{"compound": "LaAgPb", "space_group": "#186", "system": "conduction electrons", "method": "r2SCAN with spin–orbit coupling", "remark": "The undoped crystal's own electrons and holes change the coefficient by 10 μV/K or more up to 10²¹ per cm³ at 300 K, up to 10²¹ at 600 K and up to 10²¹ at 900 K, and the second set's often at heavier doping and lower temperature too. Those values hang on the overlap, and on giving electrons and holes the same relaxation time. r2SCAN can close a real gap", "Seebeck coefficient S at T = 600 K and doping concentration 1e+18 cm⁻³ [uV/K]": -44, "Seebeck coefficient S at T = 600 K and doping concentration 1e+19 cm⁻³ [uV/K]": -46, "Seebeck coefficient S at T = 600 K and doping concentration 1e+20 cm⁻³ [uV/K]": -61, "Seebeck coefficient S at T = 600 K and doping concentration 1e+21 cm⁻³ [uV/K]": -74}
{"compound": "CaSc2Se4", "space_group": "#10", "system": "conduction electrons", "method": "HSE06 with spin–orbit coupling", "Seebeck coefficient S at T = 600 K and doping concentration 1e+18 cm⁻³ [uV/K]": -563, "Seebeck coefficient S at T = 600 K and doping concentration 1e+19 cm⁻³ [uV/K]": -367, "Seebeck coefficient S at T = 600 K and doping concentration 1e+20 cm⁻³ [uV/K]": -189, "Seebeck coefficient S at T = 600 K and doping concentration 1e+21 cm⁻³ [uV/K]": -71}
{"compound": "C5H5N2NaO4", "space_group": "P-1", "system": "holes", "method": "HSE06 with spin–orbit coupling", "Seebeck coefficient S at T = 600 K and doping concentration 1e+18 cm⁻³ [uV/K]": 706, "Seebeck coefficient S at T = 600 K and doping concentration 1e+19 cm⁻³ [uV/K]": 508, "Seebeck coefficient S at T = 600 K and doping concentration 1e+20 cm⁻³ [uV/K]": 310, "Seebeck coefficient S at T = 600 K and doping concentration 1e+21 cm⁻³ [uV/K]": 121}
{"compound": "Ba4InNbO8", "space_group": "#65", "system": "conduction electrons", "method": "r2SCAN with spin–orbit coupling", "Seebeck coefficient S at T = 600 K and doping concentration 1e+18 cm⁻³ [uV/K]": -656, "Seebeck coefficient S at T = 600 K and doping concentration 1e+19 cm⁻³ [uV/K]": -458, "Seebeck coefficient S at T = 600 K and doping concentration 1e+20 cm⁻³ [uV/K]": -268, "Seebeck coefficient S at T = 600 K and doping concentration 1e+21 cm⁻³ [uV/K]": -122}
{"compound": "Ba2ZnBiAs", "space_group": "P21/m", "system": "electrons", "method": "HSE06 with spin–orbit coupling", "Seebeck coefficient S at T = 600 K and doping concentration 1e+18 cm⁻³ [uV/K]": -573, "Seebeck coefficient S at T = 600 K and doping concentration 1e+19 cm⁻³ [uV/K]": -456, "Seebeck coefficient S at T = 600 K and doping concentration 1e+20 cm⁻³ [uV/K]": -263, "Seebeck coefficient S at T = 600 K and doping concentration 1e+21 cm⁻³ [uV/K]": -96}
{"compound": "Ba2La(CO3)3F", "space_group": "#11", "system": "holes in the valence band", "method": "r2SCAN with spin–orbit coupling", "Seebeck coefficient S at T = 600 K and doping concentration 1e+18 cm⁻³ [uV/K]": 670, "Seebeck coefficient S at T = 600 K and doping concentration 1e+19 cm⁻³ [uV/K]": 471, "Seebeck coefficient S at T = 600 K and doping concentration 1e+20 cm⁻³ [uV/K]": 273, "Seebeck coefficient S at T = 600 K and doping concentration 1e+21 cm⁻³ [uV/K]": 89}
{"compound": "BaCrO4", "space_group": "Pnma", "system": "holes", "method": "HSE06 with spin–orbit coupling", "Seebeck coefficient S at T = 600 K and doping concentration 1e+18 cm⁻³ [uV/K]": 811, "Seebeck coefficient S at T = 600 K and doping concentration 1e+19 cm⁻³ [uV/K]": 613, "Seebeck coefficient S at T = 600 K and doping concentration 1e+20 cm⁻³ [uV/K]": 415, "Seebeck coefficient S at T = 600 K and doping concentration 1e+21 cm⁻³ [uV/K]": 221}
{"compound": "Ga2AlSb3", "space_group": "I-4m2", "system": "electrons", "method": "HSE06 with spin–orbit coupling", "Seebeck coefficient S at T = 600 K and doping concentration 1e+18 cm⁻³ [uV/K]": -542, "Seebeck coefficient S at T = 600 K and doping concentration 1e+19 cm⁻³ [uV/K]": -348, "Seebeck coefficient S at T = 600 K and doping concentration 1e+20 cm⁻³ [uV/K]": -167, "Seebeck coefficient S at T = 600 K and doping concentration 1e+21 cm⁻³ [uV/K]": -62}